First-principles data

r2SCAN+rVV10 gives AgCd3 [P-6m2] a cell volume V of 78.32 Å³, a number of formula units Z of 1 and a volume per atom of 19.58 Å³.
r²SCAN gives PtAg2Au [P4/mmm] a unit cell volume of 66.82 Å³ and a number of atoms in the cell of 4.
PET-MAD-S 1.6 (machine-learned potential) predicts that AlB6N4As3 [Cm] (remark: doubtful: it relaxed to a cell whose proportions differ from the given one's by over 8%) has a unit cell volume of 281.3 Å³, a number of atoms in the cell of 28 and a volume per atom of 10.05 Å³.
SG4 predicts that CuHgAlSe3 [Cm] has a unit cell volume of 282.5 Å³, a number of atoms in the cell of 12 and a volume per atom of 23.54 Å³.
r²SCAN gives Co2ZnSi [Fm-3m] a conventional cell volume (16 atoms) of 173.1 Å³.
r2SCAN+rVV10 predicts that ZnAlPSe [Pmn21] has a conventional cell volume of 170.5 Å³ and a number of atoms in the cell of 8.
SevenNet-l3i5 (machine-learned potential) gives InGa3P4 [Cm] a volume of the unit cell of 356.1 Å³ and a number of formula units Z of 2.
r²SCAN gives RhIrIn2 [P4/mmm] a cell volume V (4 atoms) of 66.44 Å³ and a volume per atom of 16.61 Å³.